Calculated properties

Formula	Symmetry	System	Functional	Result
Bi$_{4}$Pd$_{3}$CaBa$_{2}$	P$\bar{4}$m2	-	r2SCAN+rVV10	states at the Fermi level 0.45 per eV per atom
TiSnB$_{2}$O$_{6}$	R$\bar{3}$	-	r2SCAN	formation energy -2.50 eV per atom
Na2SeO4	Fddd	-	r2SCAN shifted to the HSE06 gap	onset of direct absorption at 1 per μm 6.23 eV; calculated onset above band gap 0.58 eV; onset of direct absorption at 10 per μm 6.86 eV; direct absorption at 589 nm 0.00 per μm; efficiency of an ideal solar cell 0.5 μm thick by direct absorption 0.0 %
SiTeSe	C2/m	-	r2SCAN+rVV10	resistivity times mean free path along worst axis 874 ×10⁻¹⁶ Ω m²
Cu$_{2}$Bi$_{2}$O$_{2}$TeS	P4mm	(100) face, BiCuOTe-terminated, with BiCuOS beneath, from the bulk band edges	HSE06	surface electron affinity 3.77 eV
Mg$_{2}$SrS$_{3}$	P$\bar{3}$m1	Sr on the Mg site (Sr$_\text{Mg}$)	r2SCAN with HSE06 band edges	transition level above valence band (+1/0) 0.17 eV; transition level below conduction band (+1/0) 3.37 eV
Cr$_{2}$WV	Fm$\bar{3}$m	-	r2SCAN	unscreened plasma energy of free electrons 5.82 eV; lowest plasmon 11.02 eV; sunlight absorbed by an opaque piece 41 %; daylight through a 10 nm film 11 %; mean interband ε2 from 800 to 2500 nm 22
SnAl$_{2}$Sr$_{3}$Ge	Imm2	-	r2SCAN	lattice constant a 4.366 Å; lattice constant b 4.928 Å; lattice constant c 19.61 Å; density 4.000 g/cm³; mean distance to the nearest neighbour 2.944 Å
Gd8RhTa7O32	P1	-	HSE06	calculated band gap with spin-orbit coupling 1.68 eV
GaZnAg$_{6}$Sr$_{2}$	C2/m	-	r2SCAN	colour CIELAB (L*) 88; colour CIELAB (a*) -2; colour CIELAB (b*) 1; colour CIELAB (C*) 2
PdIr$_{2}$Rh$_{4}$	R$\bar{3}$m	-	r2SCAN	states at the Fermi level 1.25 per eV per atom
ordered SnSe$_{0.75}$S$_{0.25}$	Pmn2$_{1}$	-	r2SCAN+rVV10 shifted to the HSE06 gap	calculated onset above band gap 0.00 eV; onset of direct absorption at 10 per μm 1.00 eV; direct absorption at 589 nm 58 per μm; efficiency of an ideal solar cell 0.5 μm thick by direct absorption 20.8 %